First-principles data

[DFT (r2SCAN)] VW3C4 (space group P6_3/mmc): weight gain in the first step of nickel uptake = 108.3 %